r2SCAN shifted to the HSE06 gap + SOC predicts that Sr4GeTeI2 (space group P2/m, monoclinic) has a theoretical E_onset − Eg of 0.10 eV, a direct-transition absorption onset at α = 10 × 10⁴ cm⁻¹ of 1.72 eV, an optical absorption coefficient for vertical transitions at a wavelength of 589 nm of 16 per μm and an ideal solar conversion efficiency of a 0.5 micron thick PV cell without phonon-assisted absorption of 15.0 %.